HSE06 with spin–orbit coupling predicts that electrons in Ga3BN4 (space group Cm) has a 900 K Seebeck coefficient when doped to 1e+18 carriers per cubic centimeter of -483 uV/K, a 900 K Seebeck coefficient when doped to 1e+19 carriers per cubic centimeter of -288 uV/K and a 900 K Seebeck coefficient when doped to 1e+20 carriers per cubic centimeter of -119 uV/K.